First-principles data

When Ca3PbSe4 (Pmmm) (gap: HSE06, wavelength: 589, thickness: 500) is calculated with r2SCAN with independent particles and HSE06's gap, at long wavelengths, the static refractive index in the independent-particle approximation is 2.61 and the long-wavelength birefringence in the independent-particle approximation is 0.232.
We ran r2SCAN+U with independent particles and HSE06's gap, at long wavelengths on NdCu3Fe4O12 (Im-3) (gap: HSE06, wavelength: 589, thickness: 30) and found that its static refractive index in the independent-particle approximation is 2.84 and its long-wavelength birefringence in the independent-particle approximation is 0.000.